DFT results

Compound  Space group  Case  Method  Remark  Result  experimental value
tetragonal GaIn<sub>4</sub>Mg<sub>3</sub>  I4/mmm  -  r2SCAN meta-GGA  -  interband ε2 (3 eV) 5.5; interband ε2 (5 eV) 1.2  -
Rb4KHg3F12  Im-3m  -  r2SCAN meta-GGA  -  volume 19 Å³ per atom  -
orthorhombic AgGaSSe  I2<sub>1</sub>2<sub>1</sub>2<sub>1</sub>  -  r2SCAN meta-GGA  -  field gradient Vzz (Ag) 4.76 ×10²¹ V/m²; field gradient's asymmetry (Ag) 0.94; field gradient Vzz (Ga) 0.16 ×10²¹ V/m²; field gradient's asymmetry (Ga) 0.40; quadrupole coupling size (Ga) 0.660 MHz; highest NQR line (Ga) 0.338 MHz  -
trigonal Hf<sub>3</sub>S<sub>3</sub>Se<sub>2</sub>Te  P3m1  -  DFT-LDA  -  density of states within about 0.2 eV of the Fermi level 0.211 states/eV per atom  -
rhombohedral In<sub>2</sub>Ta<sub>3</sub>  R-3m  under an applied pressure of 2 GPa  GGA-PBEsol  -  volume 19 Å³ per atom  -
CsNaSiH6  P312  -  r2SCAN shifted to the HSE06 gap  -  onset of direct absorption at 1 per μm 3.78 eV; computed onset above band gap 0.82 eV; onset of direct absorption at 10 per μm 4.68 eV; direct absorption at 589 nm 0.00 per μm; efficiency of an ideal solar cell 0.5 μm thick by direct absorption 0.9 %  -
2H-S<sub>2</sub>W  -  sulfur divacancy  r2SCAN meta-GGA  -  lowest energy found relative to the nearest pair (charge 0, 4.44 Å apart) 0.34 eV; lowest energy found relative to the nearest pair (charge 0, 4.74 Å apart) 0.23 eV  -
cubic AgCl<sub>2</sub>Li  Fd-3m  -  r2SCAN+rVV10  -  shear modulus 14 GPa; Young's modulus 37 GPa  -
rhombohedral F<sub>12</sub>K<sub>6</sub>Ru  R-3  -  HSE06 hybrid DFT  -  computed band gap 0.0 eV  -
orthorhombic Hf<sub>4</sub>PdZn  Cmmm  -  r2SCAN meta-GGA  -  elastic constant (C44) 76.7 GPa; elastic constant (C55) 72.2 GPa; elastic constant (C66) 76.1 GPa  -
Cs2NaAlSb2  Ibam  -  r2SCAN+rVV10  -  field gradient Vzz (Sb) -14.1 ×10²¹ V/m²; field gradient's asymmetry (Sb) 0.32; quadrupole coupling size (Sb) 185 MHz; highest NQR line (Sb) 54.4 MHz  -
hexagonal FeNTi<sub>2</sub>  P6<sub>3</sub>/mmc  -  GGA-PBEsol  -  longitudinal speed of sound in a polycrystal 6.901 km/s; transverse speed of sound in a polycrystal 3.562 km/s; elastic Debye temperature 529.1 K  -
zincblende BeSe  -  Se vacancy defect, optimal growth conditions for forming the defect  r2SCAN with HSE06 band edges  -  formation energy with Fermi level at valence band top (charge +2) -0.26 eV; formation energy with Fermi level at valence band top (charge +1) 1.44 eV; formation energy with Fermi level at valence band top (charge 0) 3.31 eV; formation energy with Fermi level at valence band top (charge -1) 6.90 eV; formation energy with Fermi level at valence band top (charge -2) 10.31 eV; formation energy with Fermi level at valence band top (charge -3) 14.05 eV  -
tetragonal CdCl<sub>5</sub>CsRb<sub>2</sub>  I4/mcm  -  r2SCAN+rVV10  -  field gradient Vzz (Cs) -3.51 ×10²¹ V/m²; field gradient's asymmetry (Cs) 0.00; quadrupole coupling size (Cs) 0.291 MHz; highest NQR line (Cs) 0.062 MHz; field gradient Vzz (Rb) -4.12 ×10²¹ V/m²; field gradient's asymmetry (Rb) 0.09  -
ZnMnTi(PO4)3  Cc  -  r2SCAN+U  -  mean Bader basin volume (Zn) 10.2 Å³; mean Bader basin volume (Mn) 7.6 Å³; mean Bader basin volume (Ti) 6.8 Å³; mean Bader basin volume (P) 2.8 Å³; mean Bader basin volume (O) 15.1 Å³  -
Ba6Ag5Zn  Cmmm  -  r2SCAN meta-GGA  -  energy of formation -0.2 eV per atom  -
BaYMn4P4  P4/mmm  at 6 GPa  HSE06 hybrid DFT  -  density of states within about 0.2 eV of the Fermi level 0.307 states/eV per atom; spin polarisation near the Fermi level -28.52 %; largest spin moment on one atom 3.913 μB  -
Ba4SrO5  I4/m  V on Sr's site, in the growth that favours it most  r2SCAN with HSE06 band edges  further charges may be stable  formation energy with Fermi level at valence band top (charge +2) -4.55 eV  -
Ruddlesden-Popper Ba2SnO4  I4/mmm  holes  r2SCAN+SOC  -  Seebeck coefficient at 900 K (doping 1e+18 per cm³) 857 μV/K; Seebeck coefficient at 900 K (doping 1e+19 per cm³) 659 μV/K; Seebeck coefficient at 900 K (doping 1e+20 per cm³) 461 μV/K; Seebeck coefficient at 900 K (doping 1e+21 per cm³) 265 μV/K  -
Cd2In2Se5  R3m  -  r2SCAN+rVV10  -  volume 28 Å³ per atom  -
Cd2Al2Se5  P-3m1  -  DFT-LDA  -  lowest optical phonon at the zone centre (negative if imaginary) 35.45 cm⁻¹  -
amorphous SiO2  -  C on O's site, mean over sites  r2SCAN meta-GGA  the same calculation in HSE06 failed its lab check; a learned potential made the glass  transition level above valence band (+2/+1) 0.27 eV; transition level above valence band (+1/0) 1.51 eV; transition level above valence band (0/-1) 4.26 eV; transition level above valence band (-1/-2) 5.78 eV  -
primitive tetragonal B<sub>4</sub>HoRh<sub>4</sub>  -  -  r2SCAN meta-GGA  -  resistivity times mean free path along worst axis 16.4 ×10⁻¹⁶ Ω m²  -
rhombohedral Pd<sub>4</sub>W  R-3m  (0001) face  r2SCAN+rVV10  -  work function 5.5 eV  -
cubic FTl  Pm-3m  -  r2SCAN meta-GGA  -  energy of formation -1.8 eV per atom  FTl (Pbcm): formation enthalpy = -325 kJ/mol, or -1.68 eV/atom (298 K)
hexagonal As<sub>2</sub>Ba<sub>3</sub>P  P-62m  -  r2SCAN+rVV10 shifted to the HSE06 gap  -  refractive index at 589 nm (across c) 2.85; refractive index at 589 nm (along c) 3.39  -
orthorhombic Ag<sub>2</sub>F<sub>5</sub>Rh  Cmcm  -  r2SCAN meta-GGA  -  energy of formation -1.5 eV per atom  -
orthorhombic Eu<sub>3</sub>Rh  Pnma  -  r2SCAN meta-GGA  -  magnetisation 2.08 T; spin polarisation at Fermi level 36 %  -
CrCu2In  Fm-3m  -  PBEsol+DMFT  -  computed band gap 0.0 eV  -
cubic AgCu<sub>2</sub>Zr  Fm-3m  -  r2SCAN meta-GGA  -  bulk modulus 137 GPa  -
orthorhombic LaSnY<sub>2</sub>  Cmcm  -  r2SCAN meta-GGA  -  mean Bader charge (La) 1.26 e; mean Bader charge (Sn) -2.26 e  -
ZrPdSn  F-43m  -  r2SCAN meta-GGA  -  lattice constant a 6.361 Å; density 8.162 g/cm³; mean distance to the nearest neighbour 2.755 Å; shortest distance from Pd to another atom 2.755 Å  a = 6.321 Å (AgAsMg type, powder), density = 8.32 g/cm³ (AgAsMg type, powder, X-ray density)